the (0001) Mo17O24 surface (R-3) (on: cation) was studied in r2SCAN+U, where its E_ads(CO) on a metal or metalloid ion equals -1.31 eV, its E_ads(H2O) on a metal or metalloid ion equals -1.61 eV and its E_ads(CO) − E_ads(H2O) on a metal or metalloid ion equals 0.30 eV.